## Th₆Ir₂O₈H₉ (P4/m, no. 83)
derived from the RPA on the volume (on r2SCAN's orbitals) results
density by the RPA: 10.94 g/cm³